{"compound": "CrSbSe2", "space_group": "R-3m", "method": "DFT (r2SCAN)", "V_zz at the Cr nucleus [×10²¹ V/m²]": 1.12, "Cr-site field-gradient asymmetry parameter": 0.00, "Cr NQCC (absolute value) [MHz]": 4.06, "frequency of the uppermost Cr NQR line [MHz]": 2.03, "V_zz at the Sb nucleus [×10²¹ V/m²]": 23.0, "Sb-site field-gradient asymmetry parameter": 0.00}
{"compound": "cotunnite hafnium dioxide", "system": "+2.4% (001) biaxial strain, out-of-plane dimension fixed", "method": "DFT (r2SCAN)", "ε(0)": 36.9, "experimental value": "unstrained HfO2 (phase not stated): static permittivity = 25 (bulk value)"}
{"compound": "In2AlAs3", "space_group": "I-4m2", "system": "Al on the In site (Al(In)), at the chemical potential limit most favorable to the defect", "method": "r²SCAN+rVV10 with HSE06 band edges", "defect formation energy ΔH_D,q (q = 0, E_F = E_V) [eV]": 0.06}
{"compound": "Ba3Sc4O9", "space_group": "R-3", "system": "-3% (0001) biaxial strain, out-of-plane dimension fixed", "method": "hybrid DFT (HSE06)", "computed minimum vertical band gap [eV]": 5.294}
{"compound": "CoGeAsO6", "space_group": "C2/c", "method": "r²SCAN+U", "energy above the ground-state hull [meV per atom]": 79, "mass per unit volume [g/cm³]": 5.83}
{"compound": "Ba4As2ICl", "space_group": "P2/m", "method": "r²SCAN + spin-orbit coupling", "spin-orbit-induced spin splitting in the valence band [meV]": 0.00, "α (VB spin splitting) [eV Å]": 0.00, "CB spin splitting [meV]": 0.00, "conduction-band spin-splitting coefficient α [eV Å]": 0.00}
{"compound": "C12H17Cl2NO4", "space_group": "P-1", "method": "hybrid DFT (HSE06)", "computed smallest direct gap [eV]": 2.17, "bandgap calculated with spin–orbit coupling (SOC) [eV]": 2.14}
{"compound": "Ga3O4", "space_group": "P2/m", "method": "DFT (r2SCAN)", "mass per unit volume [g/cm³]": 5.18, "energy of cohesion [eV atom⁻¹]": 4.76}
{"compound": "RhTe6I3", "space_group": "R-3c", "system": "I-site Br (Br(I)), Δμ from equilibrium with the host's decomposition products", "method": "r²SCAN+rVV10 with HSE06 band edges", "energy of defect formation with the Fermi level at the gap centre [eV]": 0.43}
{"compound": "CeAm5N6", "space_group": "C2/m", "method": "hybrid DFT (HSE06)", "computed band gap in one spin channel [eV]": 1.71}
{"compound": "Zr4PN2", "space_group": "Cmcm", "method": "DFT (r2SCAN)", "Zr 4d electron count per atom (filled states)": 2.8, "mean energy of the filled zirconium 4d states measured from the Fermi level [eV]": -3.01, "P 3p electron count per atom (filled states)": 3.7, "mean energy of the filled phosphorus 3p states measured from the Fermi level [eV]": -4.49, "N 2p electron count per atom (filled states)": 4.1, "mean energy of the filled nitrogen 2p states measured from the Fermi level [eV]": -5.05}
{"compound": "Sc2Pd2Si3", "space_group": "Cmcm", "method": "DFT (r2SCAN)", "real relative permittivity (n² − k²) at 633 nm": 3.5, "imaginary permittivity ε″ at 633 nm": 21}